First-principles data

[HISS] Ba2CoAgC [P4/mmm, no. 123]: conventional cell volume = 124.4 Å³, number of formula units Z = 1, volume per atom = 24.88 Å³
[r²SCAN] Ca3Cu8Sn4 [P6_3mc, no. 186]: conventional cell volume (Z = 2) = 549.6 Å³
[HSE06+D3(BJ)] AuAsSe4 [P-1]: conventional cell volume = 325.8 Å³, number of formula units Z = 2
[HSE] ZrSiS [P4/nmm, no. 129]: conventional cell volume (Z = 2) = 100.9 Å³